Ag9Zn2Al (P4/mmm) was studied in DFT (r2SCAN), where its hull distance equals 30 meV/atom, its atomisation energy per atom equals 2.71 eV atom⁻¹, its density of states at the Fermi level equals 0.27 per eV per atom, its unenhanced Sommerfeld coefficient γ equals 7.7 mJ/(mol K²) and its crystal density equals 9.44 g/cc.